orthorhombic Rb2LiSb (Cmcm) / r2SCAN / cell volume (16 atoms): 634.0 Å³ / volume per atom: 39.63 Å³
orthorhombic CuAu3Ag2In4Sn2 (Fmm2) / r2SCAN / unit cell volume (Z = 4): 1071 Å³